1. Ba2RhSbN [P4/mmm]: r2SCAN+rVV10 number of electrons in occupied 5p states per Sb atom 4.4, E_F-referenced center of mass of the occupied Sb 5p partial DOS -1.52 eV, number of electrons in occupied 2p states per N atom 4.1, E_F-referenced center of mass of the occupied N 2p partial DOS -3.88 eV